Simulation summary

We ran r2SCAN+U on CaMn<sub>2</sub>O<sub>14</sub>P<sub>4</sub> in P1 and found that its unit-cell volume (21 atoms) is 254.7 Å³. We ran PET-OMat-S (machine-learned potential) on defect chalcopyrite cadmium gallium selenide and found that its cell volume is 379.5 Å³, its number of atoms in the cell is 14 and its volume per atom is 27.10 Å³. When bixbyite In2O3 in Ia-3 is calculated with MACE-MPA-0 (machine-learned potential), the conventional cell volume is 1092 Å³ and the number of formula units Z is 16. We ran PBEsol on AsB<sub>2</sub>Bi in R3m and found that its conventional cell volume (hexagonal axes) is 403.7 Å³, its number of atoms in the cell is 24 and its volume per atom is 16.82 Å³. When SnTe<sub>4</sub>Ti in Cmc2<sub>1</sub> is calculated with r2SCAN+rVV10, the unit cell volume is 730.7 Å³, the number of formula units Z is 4 and the volume per atom is 30.45 Å³. When Pb3Zn3Se5Te in P3m1 is calculated with LDA, the conventional cell volume (12 atoms) is 350.2 Å³. We ran PET-OMat-S (machine-learned potential) on YAl2 in P63/mmc and found that its volume of the unit cell (Z = 4) is 244.8 Å³ and its volume per atom is 20.40 Å³. When As<sub>2</sub>Ga<sub>3</sub>Sb in Imm2 is calculated with SevenNet-l3i5 (machine-learned potential), the volume of the unit cell is 307.5 Å³, the number of atoms in the cell is 12 and the volume per atom is 25.62 Å³. When Co<sub>2</sub>Cr<sub>2</sub>Ta<sub>3</sub>V in I4mm is calculated with r²SCAN, the unit cell volume is 219.5 Å³ and the number of formula units Z is 2. When C<sub>2</sub>CrTc<sub>2</sub> in P6<sub>3</sub>/mmc is calculated with PBEsol, the unit cell volume is 99.10 Å³ and the number of formula units Z is 2. When Cs2CdSeSO6 in R3m is calculated with LAK, the unit cell volume (hexagonal axes) is 611.2 Å³ and the number of atoms in the cell is 33. We ran SevenNet-l3i5 (machine-learned potential) on CdF<sub>6</sub>Hf in P-3 and found that its unit-cell volume is 428.9 Å³ and its number of atoms in the cell is 24. We ran r²SCAN on CdCl<sub>2</sub> (cadmium(II) chloride) in R-3m and found that its cell volume V (hexagonal axes, Z = 3) is 235.3 Å³. When AlPd<sub>2</sub>Pt in I4/mcm is calculated with PET-OMAD-S (machine-learned potential), the cell volume is 229.0 Å³ and the number of formula units Z is 4. We ran PBE on GeSi<sub>2</sub> in P3m1 and found that its cell volume (Z = 2) is 128.5 Å³. When Ge<sub>9</sub>Sn in I-4m2 is calculated with r2SCAN+rVV10, the cell volume V is 474.5 Å³ and the number of formula units Z is 2.